Computed values

We ran r2SCAN with spin–orbit coupling on electrons in Sc4Zr3O12 (space group P1) and found that its thermoelectric power at 300 K and a carrier density of 1e+18 cm⁻³ is -657 uV/K, its thermoelectric power at 300 K and a carrier density of 1e+19 cm⁻³ is -459 uV/K, its thermoelectric power at 300 K and a carrier density of 1e+20 cm⁻³ is -262 uV/K and its thermoelectric power at 300 K and a carrier density of 1e+21 cm⁻³ is -89 uV/K.
When holes in the valence band of InAl2P3 (space group Cc, #9) is calculated with r2SCAN with spin–orbit coupling, the thermoelectric power at 300 K and a carrier density of 1e+18 cm⁻³ is 566 uV/K, the thermoelectric power at 300 K and a carrier density of 1e+19 cm⁻³ is 371 uV/K, the thermoelectric power at 300 K and a carrier density of 1e+20 cm⁻³ is 194 uV/K and the thermoelectric power at 300 K and a carrier density of 1e+21 cm⁻³ is 64 uV/K.
We ran HSE06 with spin–orbit coupling on electrons in SrY2O4 (space group Cmcm) and found that its thermoelectric power at 300 K and a carrier density of 1e+18 cm⁻³ is -458 uV/K, its thermoelectric power at 300 K and a carrier density of 1e+19 cm⁻³ is -264 uV/K, its thermoelectric power at 300 K and a carrier density of 1e+20 cm⁻³ is -100 uV/K and its thermoelectric power at 300 K and a carrier density of 1e+21 cm⁻³ is -24 uV/K.
When electrons in Sr6TeSe2S3 (space group C2/m) is calculated with HSE06 with spin–orbit coupling, the thermoelectric power at 300 K and a carrier density of 1e+18 cm⁻³ is -488 uV/K, the thermoelectric power at 300 K and a carrier density of 1e+19 cm⁻³ is -292 uV/K, the thermoelectric power at 300 K and a carrier density of 1e+20 cm⁻³ is -119 uV/K and the thermoelectric power at 300 K and a carrier density of 1e+21 cm⁻³ is -25 uV/K.
When mobile electrons in NaCd4P3 (space group R-3m, #166) is calculated with HSE06 with spin–orbit coupling, the thermoelectric power at 300 K and a carrier density of 1e+18 cm⁻³ is -196 uV/K, the thermoelectric power at 300 K and a carrier density of 1e+19 cm⁻³ is -69 uV/K and the thermoelectric power at 300 K and a carrier density of 1e+20 cm⁻³ is -27 uV/K.
We ran HSE06 with spin–orbit coupling on holes in the valence band of ZnV2O6 (space group P-1, #2) and found that its thermoelectric power at 300 K and a carrier density of 1e+18 cm⁻³ is 660 uV/K, its thermoelectric power at 300 K and a carrier density of 1e+19 cm⁻³ is 463 uV/K, its thermoelectric power at 300 K and a carrier density of 1e+20 cm⁻³ is 272 uV/K and its thermoelectric power at 300 K and a carrier density of 1e+21 cm⁻³ is 118 uV/K.
When electrons in 2H-MoS2 (space group P63/mmc) is calculated with HSE06 with spin–orbit coupling, the thermoelectric power at 300 K and a carrier density of 1e+18 cm⁻³ is -588 uV/K, the thermoelectric power at 300 K and a carrier density of 1e+19 cm⁻³ is -390 uV/K, the thermoelectric power at 300 K and a carrier density of 1e+20 cm⁻³ is -198 uV/K and the thermoelectric power at 300 K and a carrier density of 1e+21 cm⁻³ is -67 uV/K.
We ran HSE06 with spin–orbit coupling on mobile electrons in SbO(AsO4) (space group C2/c, #15) and found that its thermoelectric power at 300 K and a carrier density of 1e+18 cm⁻³ is -384 uV/K, its thermoelectric power at 300 K and a carrier density of 1e+19 cm⁻³ is -196 uV/K and its thermoelectric power at 300 K and a carrier density of 1e+20 cm⁻³ is -60 uV/K.
When holes in Pd3S (space group Cmcm) is calculated with r2SCAN with spin–orbit coupling (remark: The undoped crystal's own electrons and holes change the coefficient by 10 μV/K or more up to 10²¹ per cm³ at 300 K, up to 10²¹ at 600 K and up to 10²¹ at 900 K, and the second set's often at heavier doping and lower temperature too. Those values, of which some even have their sign reversed, hang on the overlap, and on giving electrons and holes the same relaxation time. r2SCAN can close a real gap. HSE06 gives these bands no gap), the thermoelectric power at 300 K and a carrier density of 1e+18 cm⁻³ is 1 uV/K, the thermoelectric power at 300 K and a carrier density of 1e+19 cm⁻³ is 1 uV/K, the thermoelectric power at 300 K and a carrier density of 1e+20 cm⁻³ is 2 uV/K and the thermoelectric power at 300 K and a carrier density of 1e+21 cm⁻³ is 11 uV/K.
We ran HSE06 with spin–orbit coupling on holes in the valence band of Ba3Nb2O2(PO4)4 (space group P-1, #2) and found that its thermoelectric power at 300 K and a carrier density of 1e+18 cm⁻³ is 640 uV/K, its thermoelectric power at 300 K and a carrier density of 1e+19 cm⁻³ is 442 uV/K, its thermoelectric power at 300 K and a carrier density of 1e+20 cm⁻³ is 247 uV/K and its thermoelectric power at 300 K and a carrier density of 1e+21 cm⁻³ is 74 uV/K.
We ran HSE06 with spin–orbit coupling on holes in Ag2HgGeTe2S2 (space group Fmm2) and found that its thermoelectric power at 300 K and a carrier density of 1e+18 cm⁻³ is 501 uV/K, its thermoelectric power at 300 K and a carrier density of 1e+19 cm⁻³ is 308 uV/K, its thermoelectric power at 300 K and a carrier density of 1e+20 cm⁻³ is 155 uV/K and its thermoelectric power at 300 K and a carrier density of 1e+21 cm⁻³ is 55 uV/K.
We ran r2SCAN with spin–orbit coupling on holes in the valence band of KH4F5 (space group I4_1/a, #88) (remark: The holes are so heavy that they may hop rather than move in bands, which the calculation assumes) and found that its thermoelectric power at 300 K and a carrier density of 1e+18 cm⁻³ is 865 uV/K, its thermoelectric power at 300 K and a carrier density of 1e+19 cm⁻³ is 667 uV/K, its thermoelectric power at 300 K and a carrier density of 1e+20 cm⁻³ is 468 uV/K and its thermoelectric power at 300 K and a carrier density of 1e+21 cm⁻³ is 270 uV/K.
We ran r2SCAN with spin–orbit coupling on mobile electrons in ZnGaAlSe4 (space group I-4, #82) and found that its thermoelectric power at 300 K and a carrier density of 1e+18 cm⁻³ is -287 uV/K, its thermoelectric power at 300 K and a carrier density of 1e+19 cm⁻³ is -117 uV/K and its thermoelectric power at 300 K and a carrier density of 1e+20 cm⁻³ is -55 uV/K.
We ran r2SCAN with spin–orbit coupling on holes in the valence band of ZrGeSe3S (space group Cmc2_1, #36) (remark: The undoped crystal's own electrons and holes change the coefficient by 10 μV/K or more up to 10¹⁸ per cm³ at 900 K, and the second set's often at heavier doping and lower temperature too. Those values hang on the gap, and on giving electrons and holes the same relaxation time. r2SCAN usually makes a gap too narrow. HSE06 gives these bands a gap of 1.24 eV) and found that its thermoelectric power at 300 K and a carrier density of 1e+18 cm⁻³ is 433 uV/K, its thermoelectric power at 300 K and a carrier density of 1e+19 cm⁻³ is 241 uV/K, its thermoelectric power at 300 K and a carrier density of 1e+20 cm⁻³ is 86 uV/K and its thermoelectric power at 300 K and a carrier density of 1e+21 cm⁻³ is 24 uV/K.
When mobile electrons in La2AgGaS5 (space group Cmc2_1, #36) is calculated with HSE06 with spin–orbit coupling, the thermoelectric power at 300 K and a carrier density of 1e+18 cm⁻³ is -563 uV/K, the thermoelectric power at 300 K and a carrier density of 1e+19 cm⁻³ is -364 uV/K, the thermoelectric power at 300 K and a carrier density of 1e+20 cm⁻³ is -163 uV/K and the thermoelectric power at 300 K and a carrier density of 1e+21 cm⁻³ is -29 uV/K.
We ran HSE06 with spin–orbit coupling on mobile electrons in Li2GeO3 (space group Cmc2_1, #36) and found that its thermoelectric power at 300 K and a carrier density of 1e+18 cm⁻³ is -411 uV/K, its thermoelectric power at 300 K and a carrier density of 1e+19 cm⁻³ is -220 uV/K and its thermoelectric power at 300 K and a carrier density of 1e+20 cm⁻³ is -72 uV/K.
We ran HSE06 with spin–orbit coupling on holes in the valence band of LaBN2 (space group P-1, #2) and found that its thermoelectric power at 300 K and a carrier density of 1e+18 cm⁻³ is 632 uV/K, its thermoelectric power at 300 K and a carrier density of 1e+19 cm⁻³ is 434 uV/K, its thermoelectric power at 300 K and a carrier density of 1e+20 cm⁻³ is 246 uV/K and its thermoelectric power at 300 K and a carrier density of 1e+21 cm⁻³ is 97 uV/K.
We ran HSE06 with spin–orbit coupling on mobile electrons in vacancy-ordered double perovskite Cs2SnCl6 and found that its thermoelectric power at 300 K and a carrier density of 1e+18 cm⁻³ is -412 uV/K, its thermoelectric power at 300 K and a carrier density of 1e+19 cm⁻³ is -221 uV/K and its thermoelectric power at 300 K and a carrier density of 1e+20 cm⁻³ is -74 uV/K.
We ran HSE06 with spin–orbit coupling on holes in HfTe5 (space group Cmcm) and found that its thermoelectric power at 300 K and a carrier density of 1e+18 cm⁻³ is 0 uV/K, its thermoelectric power at 300 K and a carrier density of 1e+19 cm⁻³ is 147 uV/K and its thermoelectric power at 300 K and a carrier density of 1e+20 cm⁻³ is 61 uV/K.
When holes in the valence band of CdZn4Te4S (space group Imm2, #44) is calculated with HSE06 with spin–orbit coupling, the thermoelectric power at 300 K and a carrier density of 1e+18 cm⁻³ is 407 uV/K, the thermoelectric power at 300 K and a carrier density of 1e+19 cm⁻³ is 223 uV/K, the thermoelectric power at 300 K and a carrier density of 1e+20 cm⁻³ is 90 uV/K and the thermoelectric power at 300 K and a carrier density of 1e+21 cm⁻³ is 26 uV/K.
When electrons in CaSnO3 (space group Imma) is calculated with HSE06 with spin–orbit coupling, the thermoelectric power at 300 K and a carrier density of 1e+18 cm⁻³ is -364 uV/K, the thermoelectric power at 300 K and a carrier density of 1e+19 cm⁻³ is -178 uV/K and the thermoelectric power at 300 K and a carrier density of 1e+20 cm⁻³ is -52 uV/K.
When holes in the valence band of SiP2Se6 (space group R3, #146) is calculated with r2SCAN with spin–orbit coupling (remark: The undoped crystal's own electrons and holes change the coefficient by 10 μV/K or more up to 10¹⁸ per cm³ at 900 K, and the second set's often at heavier doping and lower temperature too. Those values hang on the gap, and on giving electrons and holes the same relaxation time. r2SCAN usually makes a gap too narrow. HSE06 gives these bands a gap of 1.72 eV), the thermoelectric power at 300 K and a carrier density of 1e+18 cm⁻³ is 714 uV/K, the thermoelectric power at 300 K and a carrier density of 1e+19 cm⁻³ is 516 uV/K, the thermoelectric power at 300 K and a carrier density of 1e+20 cm⁻³ is 321 uV/K and the thermoelectric power at 300 K and a carrier density of 1e+21 cm⁻³ is 138 uV/K.
When mobile electrons in ScNbNi2Sn2 (space group R3m, #160) is calculated with HSE06 with spin–orbit coupling, the thermoelectric power at 300 K and a carrier density of 1e+18 cm⁻³ is -579 uV/K, the thermoelectric power at 300 K and a carrier density of 1e+19 cm⁻³ is -382 uV/K, the thermoelectric power at 300 K and a carrier density of 1e+20 cm⁻³ is -190 uV/K and the thermoelectric power at 300 K and a carrier density of 1e+21 cm⁻³ is -51 uV/K.
When mobile electrons in columbite-type MgV2O6 is calculated with HSE06 with spin–orbit coupling, the thermoelectric power at 300 K and a carrier density of 1e+18 cm⁻³ is -713 uV/K, the thermoelectric power at 300 K and a carrier density of 1e+19 cm⁻³ is -515 uV/K, the thermoelectric power at 300 K and a carrier density of 1e+20 cm⁻³ is -320 uV/K and the thermoelectric power at 300 K and a carrier density of 1e+21 cm⁻³ is -146 uV/K.